{"compound": "tetragonal AgMg2AlSe4", "space_group": "I-42m", "system": "Al vacancy defect", "method": "HSE", "remark": "further charges may be stable", "(+1/0) charge transition level above the VBM [eV]": 1.31, "(+1/0) charge transition level below the CBM [eV]": 1.59, "(-2/-3) charge transition level above the VBM [eV]": 2.17, "(-2/-3) charge transition level below the CBM [eV]": 0.73}